First-principles data

r²SCAN with HSE06 band edges run on triclinic Ta2Li8O9 (space group No. 2), point defect Dy_Li, atomic position 2i: 0.29, 0.63, 0.05 (remark: further charges may be stable) finished: N_unpaired (excluding 4f, q = +2) = 0.00, N_unpaired (excluding 4f, q = +1) = 1, N_unpaired (excluding 4f, q = 0) = 2